Sc-Ta-Al compound ScTaAl$_{2}$ [P4/mmm, No. 123] / r²SCAN / Sc 3d orbital occupancy per atom: 2.0 / occupied Sc 3d band center relative to the Fermi level: -1.55 eV / Ta 5d orbital occupancy per atom: 4.2 / occupied Ta 5d band center relative to the Fermi level: -2.42 eV / Al 3p orbital occupancy per atom: 2.3 / occupied Al 3p band center relative to the Fermi level: -3.14 eV
Ca-Mg-Ag compound Ca$_{4}$MgAg [F$\bar{4}$3m, No. 216] / r²SCAN / Ag 4d orbital occupancy per atom: 9.9 / occupied Ag 4d band center relative to the Fermi level: -5.17 eV